Computed values

[r²SCAN] tetragonal InBN₂ (space group P4̄m2, #115), -1.5% biaxial strain in the (110) plane: lowest optical phonon at the zone centre (negative if imaginary) = 249.9 cm⁻¹, mean lattice thermal conductivity at 300 K = 30.84 W/(m K), lattice thermal conductivity across the c axis at 300 K = 32.62 W/(m K), lattice thermal conductivity along the c axis at 300 K = 27.27 W/(m K), mean lattice thermal conductivity at 300 K with a single isotope of each element = 31.03 W/(m K)
[WC] monoclinic Ni₆Pd₂Co (space group C2/m, #12): net magnetic moment = 0.73 μB per atom
[HSE06] cubic NbCsN₂ (space group Fd3̄m, #227): computed least direct gap = 2.58 eV, computed band gap with spin-orbit coupling = 2.56 eV
[r2SCAN with HSE06's shift] amorphous (Ta₂O₅)₀.₄₉₃(GeO₂)₀.₃₄₃(TiO₂)₀.₁₆₄ (remark: a learned potential made the glass): computed Tauc gap = 4.596 eV, refractive index at 633 nm = 2.059